Simulation summary

We ran r2SCAN+SOC on Cr4CuInS8 in R3m and found that its Cu orbital moment for magnetization along the c axis is 0.015 μ_B and its copper orbital moment m_orb for S ∥ a is 0.016 μ_B. When Ti2MnFe in P4/mmm is calculated with r2SCAN+SOC, the titanium orbital moment m_orb for S ∥ a is -0.009 μ_B. When CrF6Pd in P-1 is calculated with r2SCAN+SOC, the palladium orbital moment m_orb for the [−0.67 1 −0.58] spin direction is 0.034 μ_B, the chromium orbital moment m_orb for the [−0.67 1 −0.58] spin direction is -0.018 μ_B, the palladium orbital moment m_orb for the [1 0.25 −0.48] spin direction is 0.126 μ_B and the chromium orbital moment m_orb for the [1 0.25 −0.48] spin direction is -0.023 μ_B. We ran r2SCAN+SOC on Cu3Ni in Cmmm and found that its Ni orbital moment for magnetization along the c axis is 0.043 μ_B and its m_orb(Ni) for M ∥ b is 0.035 μ_B.